[GGA-PBEsol] InGaAl3Sb5 (space group Imm2): lowest zone-centre optic mode frequency (negative when imaginary) = 36.44 1/cm, mean linear thermal expansivity at room temperature = 3.600 ×10⁻⁶ K⁻¹, mean Gruneisen parameter ⟨γ⟩ (300 K) = 0.430, heat capacity at constant pressure (300 K) = 233.0 J/(mol K), S(298.15 K) = 374.1 J/(mol K)
[PET-OMAD-S (machine-learned potential)] Ti6PdSn (space group Pm-3, no. 200): lowest zone-centre optic mode frequency (negative when imaginary) = 120.5 1/cm, mean linear thermal expansivity at room temperature = 11.72 ×10⁻⁶ K⁻¹, mean Gruneisen parameter ⟨γ⟩ (300 K) = 1.813, heat capacity at constant pressure (300 K) = 191.52 J/(mol K), S(298.15 K) = 255.04 J/(mol K)
[PET-OMAD-S (machine-learned potential)] BAl4As4Sb (space group Imm2, no. 44): lowest zone-centre optic mode frequency (negative when imaginary) = 52.87 1/cm, mean linear thermal expansivity at room temperature = 3.869 ×10⁻⁶ K⁻¹, mean Gruneisen parameter ⟨γ⟩ (300 K) = 0.497, heat capacity at constant pressure (300 K) = 218.2 J/(mol K), S(298.15 K) = 283.7 J/(mol K)
[r²SCAN] CsK2Sb (space group Fm-3m): lowest zone-centre optic mode frequency (negative when imaginary) = 52.62 1/cm, mean linear thermal expansivity at room temperature = 39.54 ×10⁻⁶ K⁻¹, mean Gruneisen parameter ⟨γ⟩ (300 K) = 1.719, heat capacity at constant pressure (300 K) = 104.48 J/(mol K), S(298.15 K) = 212.12 J/(mol K)
[GGA-PBEsol] InAl2P3 (space group Imm2, no. 44): lowest zone-centre optic mode frequency (negative when imaginary) = 86.55 1/cm, mean linear thermal expansivity at room temperature = 3.366 ×10⁻⁶ K⁻¹, mean Gruneisen parameter ⟨γ⟩ (300 K) = 0.500, heat capacity at constant pressure (300 K) = 128.10 J/(mol K), S(298.15 K) = 149.46 J/(mol K)
[PET-OMAD-S (machine-learned potential)] ScIrSn (space group F-43m, no. 216): lowest zone-centre optic mode frequency (negative when imaginary) = 139.6 1/cm, mean linear thermal expansivity at room temperature = 8.383 ×10⁻⁶ K⁻¹, mean Gruneisen parameter ⟨γ⟩ (300 K) = 1.594, heat capacity at constant pressure (300 K) = 72.75 J/(mol K), S(298.15 K) = 115.11 J/(mol K)
[r²SCAN] Mg2Y (space group I4/mmm, no. 139): lowest zone-centre optic mode frequency (negative when imaginary) = 160.9 1/cm, mean linear thermal expansivity at room temperature = 15.35 ×10⁻⁶ K⁻¹, mean Gruneisen parameter ⟨γ⟩ (300 K) = 1.230, heat capacity at constant pressure (300 K) = 73.86 J/(mol K), S(298.15 K) = 105.54 J/(mol K)
[r²SCAN] MgZrIrAl (space group F-43m, no. 216): lowest zone-centre optic mode frequency (negative when imaginary) = 150.9 1/cm, mean linear thermal expansivity at room temperature = 9.042 ×10⁻⁶ K⁻¹, mean Gruneisen parameter ⟨γ⟩ (300 K) = 1.817, heat capacity at constant pressure (300 K) = 91.48 J/(mol K), S(298.15 K) = 113.32 J/(mol K)
[r²SCAN] Sc5GaN6 (space group P2/m, no. 10): lowest zone-centre optic mode frequency (negative when imaginary) = 98.99 1/cm, mean linear thermal expansivity at room temperature = 8.979 ×10⁻⁶ K⁻¹, mean Gruneisen parameter ⟨γ⟩ (300 K) = 2.023, heat capacity at constant pressure (300 K) = 232.1 J/(mol K), S(298.15 K) = 200.3 J/(mol K)
[r²SCAN] PdB (space group P-3m1): lowest zone-centre optic mode frequency (negative when imaginary) = 106.0 1/cm, mean linear thermal expansivity at room temperature = 8.004 ×10⁻⁶ K⁻¹, CTE perpendicular to c at room temperature = 8.976 ×10⁻⁶ K⁻¹, c-axis coefficient of thermal expansion (CTE) at room temperature = 6.058 ×10⁻⁶ K⁻¹, mean Gruneisen parameter ⟨γ⟩ (300 K) = 1.546, heat capacity at constant pressure (300 K) = 38.90 J/(mol K)
[GGA-PBEsol] YScAs2 (space group R-3m, no. 166): lowest zone-centre optic mode frequency (negative when imaginary) = 155.1 1/cm, mean linear thermal expansivity at room temperature = 9.926 ×10⁻⁶ K⁻¹, CTE perpendicular to c at room temperature = 10.09 ×10⁻⁶ K⁻¹, c-axis coefficient of thermal expansion (CTE) at room temperature = 9.591 ×10⁻⁶ K⁻¹, mean Gruneisen parameter ⟨γ⟩ (300 K) = 1.450, heat capacity at constant pressure (300 K) = 95.56 J/(mol K)
[GGA-PBEsol] E-phase TiNiSi: lowest zone-centre optic mode frequency (negative when imaginary) = 157.3 1/cm, mean linear thermal expansivity at room temperature = 8.145 ×10⁻⁶ K⁻¹, mean Gruneisen parameter ⟨γ⟩ (300 K) = 1.614, heat capacity at constant pressure (300 K) = 66.06 J/(mol K), S(298.15 K) = 66.90 J/(mol K)
[PET-OMAD-S (machine-learned potential)] PbSn2Se3 (space group P-3m1): lowest zone-centre optic mode frequency (negative when imaginary) = 34.57 1/cm, mean linear thermal expansivity at room temperature = 30.01 ×10⁻⁶ K⁻¹, CTE perpendicular to c at room temperature = 33.34 ×10⁻⁶ K⁻¹, c-axis coefficient of thermal expansion (CTE) at room temperature = 23.35 ×10⁻⁶ K⁻¹, mean Gruneisen parameter ⟨γ⟩ (300 K) = 2.864, heat capacity at constant pressure (300 K) = 158.82 J/(mol K)
[PET-OMAD-S (machine-learned potential)] pyrite PtP2: lowest zone-centre optic mode frequency (negative when imaginary) = 114.8 1/cm, mean linear thermal expansivity at room temperature = 5.444 ×10⁻⁶ K⁻¹, mean Gruneisen parameter ⟨γ⟩ (300 K) = 1.249, heat capacity at constant pressure (300 K) = 63.27 J/(mol K), S(298.15 K) = 66.93 J/(mol K)
[GGA-PBEsol] SrWO4 (space group P2/c, no. 13): lowest zone-centre optic mode frequency (negative when imaginary) = 69.16 1/cm, mean linear thermal expansivity at room temperature = 14.34 ×10⁻⁶ K⁻¹, mean Gruneisen parameter ⟨γ⟩ (300 K) = 1.495, heat capacity at constant pressure (300 K) = 116.58 J/(mol K), S(298.15 K) = 132.60 J/(mol K); vs experimental value: SrWO4 (I41/a): heat capacity = 125.5 J/(mol K) (298 K); SrWO4 (scheelite, I41/a): linear thermal expansion coefficient = 13.21 10⁻⁶/K (along c, 303 K, X-ray powder diffraction); SrWO4 (tetragonal, I41/a): standard entropy = 138 J/(mol K) (298 K)
[GGA-PBEsol] Ga2SSe2 (space group Imm2, no. 44): lowest zone-centre optic mode frequency (negative when imaginary) = 79.25 1/cm, one-third of the trace of the high-frequency dielectric tensor = 7.501, mean linear thermal expansivity at room temperature = 9.758 ×10⁻⁶ K⁻¹, mean Gruneisen parameter ⟨γ⟩ (300 K) = 0.560, heat capacity at constant pressure (300 K) = 116.35 J/(mol K), S(298.15 K) = 172.25 J/(mol K)
[PET-OMAD-S (machine-learned potential)] TiAl (space group Pnma, no. 62): lowest zone-centre optic mode frequency (negative when imaginary) = 139.2 1/cm, mean linear thermal expansivity at room temperature = 9.817 ×10⁻⁶ K⁻¹, mean Gruneisen parameter ⟨γ⟩ (300 K) = 1.377, heat capacity at constant pressure (300 K) = 44.78 J/(mol K), S(298.15 K) = 47.20 J/(mol K); vs experimental value: TiAl (P4/mmm): heat capacity = 48.6 J/(mol K), standard entropy = 52.3 J/(mol K) (298 K); TiAl (γ, P4/mmm): linear thermal expansion coefficient = 11 10⁻⁶/K (polycrystal, 300 K)
[r²SCAN] Mg3NSb (space group Pm-3m, no. 221): lowest zone-centre optic mode frequency (negative when imaginary) = 156.0 1/cm, mean linear thermal expansivity at room temperature = 13.25 ×10⁻⁶ K⁻¹, mean Gruneisen parameter ⟨γ⟩ (300 K) = 1.591, heat capacity at constant pressure (300 K) = 109.75 J/(mol K), S(298.15 K) = 122.80 J/(mol K)
[PET-OMAD-S (machine-learned potential)] GeSnO4 (space group P2/c): lowest zone-centre optic mode frequency (negative when imaginary) = 147.3 1/cm, mean linear thermal expansivity at room temperature = 5.134 ×10⁻⁶ K⁻¹, mean Gruneisen parameter ⟨γ⟩ (300 K) = 1.096, heat capacity at constant pressure (300 K) = 109.68 J/(mol K), S(298.15 K) = 96.84 J/(mol K)
[GGA-PBEsol] PdAl2 (space group Fm-3m, no. 225): lowest zone-centre optic mode frequency (negative when imaginary) = 242.6 1/cm, mean linear thermal expansivity at room temperature = 9.618 ×10⁻⁶ K⁻¹, mean Gruneisen parameter ⟨γ⟩ (300 K) = 1.538, heat capacity at constant pressure (300 K) = 69.96 J/(mol K), S(298.15 K) = 85.98 J/(mol K)
[PET-OMAD-S (machine-learned potential)] GaB2N2P (space group I-4m2): lowest zone-centre optic mode frequency (negative when imaginary) = 208.5 1/cm, mean linear thermal expansivity at room temperature = 4.784 ×10⁻⁶ K⁻¹, CTE perpendicular to c at room temperature = 5.711 ×10⁻⁶ K⁻¹, c-axis coefficient of thermal expansion (CTE) at room temperature = 2.931 ×10⁻⁶ K⁻¹, mean Gruneisen parameter ⟨γ⟩ (300 K) = 1.077, heat capacity at constant pressure (300 K) = 92.52 J/(mol K)
[PET-OMAD-S (machine-learned potential)] Ti2Pt (space group I4/mmm, no. 139): lowest zone-centre optic mode frequency (negative when imaginary) = 152.4 1/cm, mean linear thermal expansivity at room temperature = 11.72 ×10⁻⁶ K⁻¹, mean Gruneisen parameter ⟨γ⟩ (300 K) = 2.204, heat capacity at constant pressure (300 K) = 71.10 J/(mol K), S(298.15 K) = 98.70 J/(mol K)
[r²SCAN] Al2SbBi (space group I-42d, no. 122): lowest zone-centre optic mode frequency (negative when imaginary) = 54.67 1/cm, mean linear thermal expansivity at room temperature = 4.612 ×10⁻⁶ K⁻¹, mean Gruneisen parameter ⟨γ⟩ (300 K) = 0.561, heat capacity at constant pressure (300 K) = 91.96 J/(mol K), S(298.15 K) = 140.56 J/(mol K)
[GGA-PBEsol] CuIn2 (space group Fm-3m, no. 225): lowest zone-centre optic mode frequency (negative when imaginary) = 124.7 1/cm, mean linear thermal expansivity at room temperature = 18.68 ×10⁻⁶ K⁻¹, mean Gruneisen parameter ⟨γ⟩ (300 K) = 1.998, heat capacity at constant pressure (300 K) = 75.87 J/(mol K), S(298.15 K) = 126.36 J/(mol K)
[r²SCAN] pyrite-type IrO2: lowest zone-centre optic mode frequency (negative when imaginary) = 184.5 1/cm, mean linear thermal expansivity at room temperature = 3.912 ×10⁻⁶ K⁻¹, mean Gruneisen parameter ⟨γ⟩ (300 K) = 1.269, heat capacity at constant pressure (300 K) = 53.64 J/(mol K), S(298.15 K) = 46.11 J/(mol K); vs experimental value: IrO2 (P42/mnm): linear thermal expansion coefficient = 3.8 10⁻⁶/K (in the basal plane, 300 K), heat capacity = 57.3 J/(mol K) (298 K); IrO2 (tetragonal, P42/mnm): standard entropy = 51 J/(mol K) (298 K)
[r²SCAN] BaTe3 (space group Cmcm, no. 63): lowest zone-centre optic mode frequency (negative when imaginary) = 30.27 1/cm, mean linear thermal expansivity at room temperature = 25.35 ×10⁻⁶ K⁻¹, mean Gruneisen parameter ⟨γ⟩ (300 K) = 1.230, heat capacity at constant pressure (300 K) = 100.84 J/(mol K), S(298.15 K) = 214.40 J/(mol K)
[GGA-PBEsol] Hf2TiC3 (space group I4/mmm, no. 139): lowest zone-centre optic mode frequency (negative when imaginary) = 136.8 1/cm, mean linear thermal expansivity at room temperature = 5.734 ×10⁻⁶ K⁻¹, mean Gruneisen parameter ⟨γ⟩ (300 K) = 1.632, heat capacity at constant pressure (300 K) = 112.38 J/(mol K), S(298.15 K) = 107.76 J/(mol K)
[GGA-PBEsol] delafossite CuCoO2 (space group R-3m, no. 166): lowest zone-centre optic mode frequency (negative when imaginary) = 140.4 1/cm, mean linear thermal expansivity at room temperature = 5.854 ×10⁻⁶ K⁻¹, CTE perpendicular to c at room temperature = 8.062 ×10⁻⁶ K⁻¹, c-axis coefficient of thermal expansion (CTE) at room temperature = 1.440 ×10⁻⁶ K⁻¹, mean Gruneisen parameter ⟨γ⟩ (300 K) = 1.104, heat capacity at constant pressure (300 K) = 72.40 J/(mol K)
[PET-OMAD-S (machine-learned potential)] HfSnSe (space group P4/nmm, no. 129): lowest zone-centre optic mode frequency (negative when imaginary) = 75.52 1/cm, mean linear thermal expansivity at room temperature = 11.09 ×10⁻⁶ K⁻¹, CTE perpendicular to c at room temperature = 13.77 ×10⁻⁶ K⁻¹, c-axis coefficient of thermal expansion (CTE) at room temperature = 5.715 ×10⁻⁶ K⁻¹, mean Gruneisen parameter ⟨γ⟩ (300 K) = 1.839, heat capacity at constant pressure (300 K) = 73.38 J/(mol K)
[GGA-PBEsol] PdPtSi (space group F-43m, no. 216): lowest zone-centre optic mode frequency (negative when imaginary) = 181.3 1/cm, mean linear thermal expansivity at room temperature = 8.373 ×10⁻⁶ K⁻¹, mean Gruneisen parameter ⟨γ⟩ (300 K) = 2.070, heat capacity at constant pressure (300 K) = 70.26 J/(mol K), S(298.15 K) = 93.60 J/(mol K)
[r²SCAN] Ge2N2O (space group Cmc21): lowest zone-centre optic mode frequency (negative when imaginary) = 141.8 1/cm, mean linear thermal expansivity at room temperature = 3.748 ×10⁻⁶ K⁻¹, mean Gruneisen parameter ⟨γ⟩ (300 K) = 0.469, heat capacity at constant pressure (300 K) = 83.80 J/(mol K), S(298.15 K) = 80.90 J/(mol K)
[PET-OMAD-S (machine-learned potential)] MoAs2 (space group C2/m, no. 12): lowest zone-centre optic mode frequency (negative when imaginary) = 138.9 1/cm, mean linear thermal expansivity at room temperature = 9.369 ×10⁻⁶ K⁻¹, mean Gruneisen parameter ⟨γ⟩ (300 K) = 1.717, heat capacity at constant pressure (300 K) = 70.50 J/(mol K), S(298.15 K) = 88.05 J/(mol K)